* (100)-oriented Bi2Pd(SeO3)4 surface (P2_1/c), O-terminated, with BiO beneath: r²SCAN surface energy 0.44 J m⁻²
* NdAl2C2 (P-3m1): r2SCAN, for the best-conducting or the mean polarisation (remark: above a zero of ε1 at 1.87 eV that is too damped to count) lowest plasmon energy (best-conducting or mean polarization) 17.16 eV
* titania (I4/mmm): r²SCAN mean Bader basin volume V_Bader of Ti 7.1 Å3, mean Bader basin volume V_Bader of O 14.0 Å3
* Hf4Ni2AsP (Pm): r²SCAN PDOS(E_F) of hafnium 5d orbitals per eV per atom of Hf 0.69, PDOS(E_F) of nickel 3d orbitals per eV per atom of Ni 0.45, PDOS(E_F) of arsenic 4s orbitals per eV per atom of As 0.008, PDOS(E_F) of arsenic 4p orbitals per eV per atom of As 0.075, PDOS(E_F) of phosphorus 3p orbitals per eV per atom of P 0.065
* BaPt2S3 (P4_12_12), fluorine dopant on a sulfur site (F_S), site 8b at 0.17 0.26 0.75: r2SCAN with HSE06 band edges (remark: further charges may be stable) ZPL energy for electron capture by the +1 charge state 1.08 eV, d_FC (electron capture, initial charge state +1) 0.54 eV, E_em (radiative e⁻ capture, initial charge +1) 0.54 eV, PL FWHM (300 K, electron capture, initial charge +1) 0.40 eV
* NiGeO3 (R-3), at 600 K: r2SCAN+U lattice thermal conductivity κ_L in the a direction 8.5 W/mK, lattice thermal conductivity along the b axis 8.5 W/mK, c-axis phonon thermal conductivity k_ph 7.5 W/mK
* NaCaP (F-43m): GGA-PBEsol conduction-band effective mass 0.66 m_0
* ordered Sr0.625Ca0.375 (Cmmm): r²SCAN d_NN(Sr–Ca) 4.11 Å, NN Sr–Sr separation 4.18 Å
* CuBeGaSe3 (Cm), Mg on Ga's site, in the growth that favours it most: r2SCAN with HSE06 band edges defect formation energy at the valence band maximum (q = 0) 0.57 eV, defect formation energy at the valence band maximum (q = -1) 0.69 eV
* Ba2SrBeO4 (P-3c1): r2SCAN+rVV10 total magnetic moment per atom 0.00 μB/atom
* Cu2MnGe (P4/mmm): r²SCAN unscreened free-carrier plasma energy ħω_p 4.79 eV, lowest unscreened intraband plasma energy over electric-field directions 4.32 eV, lowest plasmon energy 16.72 eV, −Re(ε)/Im(ε) at a wavelength of 633 nm 0.17, solar energy absorption of an opaque layer 37 %, daylight transmission at 10 nm thickness 22 %
* AgAl3As2Te2 (P-4m2), nitrogen dopant on a tellurium site (N_Te), in the growth that favours it most: r2SCAN+rVV10 with HSE06 band edges defect formation energy at the valence band maximum (q = 0) 3.00 eV, defect formation energy at the valence band maximum (q = -1) 3.10 eV
* RbWSbO6 (Ima2): r²SCAN energy above the convex hull 0.0 meV atom⁻¹, cohesive energy 5.23 eV atom⁻¹, calculated density 5.93 g/cc, formation energy per atom including spin-orbit coupling -2.075 eV atom⁻¹
* Ni2Sc2O7 (Fd-3m), iron dopant on a nickel site (Fe_Ni): HSE (remark: further charges may be stable) (+/0) thermodynamic transition level above the valence band edge 0.88 eV, (+/0) thermodynamic transition level below the conduction band edge 1.13 eV
* BaY2Se4 (Pnma), at 600 K: r2SCAN+rVV10 frequency below which phonons contribute 50% of κ_L in 100 nm grains 51 cm⁻¹, frequency below which phonons contribute 90% of κ_L in 100 nm grains 122 cm⁻¹
* Rb2IrCl6 (Fm-3m): r2SCAN+rVV10 electronic density of states N(E_F) with SO coupling 0.26 per eV per atom, spin-orbit-corrected cohesive energy E_coh 3.34 eV atom⁻¹
* InSe(0001) (P6_3/mmc) with a zinc-blende BeTe(111)B overlayer: r2SCAN+rVV10 with HSE06 band edges VBO (film relative to the substrate) 1.06 eV, CBO (film relative to the substrate) 2.32 eV
* (111)-oriented L12 YIn3 surface: LDA workfunction 4.23 eV
* ordered HgS0.5Se0.5 (I-42d), neutral interstitial mercury (Hg_i), 32-atom cell: B3LYP+SOC computed widest band gap in the vicinity of the Fermi level 0.970 eV, computed energy separation between the highest filled and lowest empty states 0.970 eV
* MgGa2Te4 (I-4): r2SCAN+rVV10 Mg RMS displacement per axis at 298 K 0.132 Å, Ga RMS displacement per axis at 298 K 0.120 Å, Te RMS displacement per axis at 298 K 0.118 Å
* Ca3In2As4 (Pnnm), interstitial hydrogen atom (H_i), in the growth that favours it most: r2SCAN+rVV10 with HSE06 band edges defect formation energy E^f for a mid-gap Fermi level 1.60 eV
* Sr4BiSbO (I4mm): r2SCAN and r2SCAN+rVV10 (remark: signs depend on the cell's orientation) r13 2.03 pm/V, r51 1.41 pm/V, r33 -1.08 pm/V
* ordered Ta0.2Nb0.8Ir (P4/mmm): r²SCAN electronic DOS at the Fermi energy 0.75 per eV per atom
* TlGeI3 (R-3), on the lattice of TlSnI3: GGA-PBEsol avg. NN distance r_NN 2.977 Å, average of the 6 shortest interatomic distances from the Ge site 3.074 Å